DFT results

* Ti3SiCN3 (P4mm): DFT-r2SCAN unit-cell volume 74.22 Å³, number of atoms in the cell 8
* CuRh2 (I4/mmm, #139): TM unit-cell volume (Z = 2) 78.47 Å³, volume per atom 13.08 Å³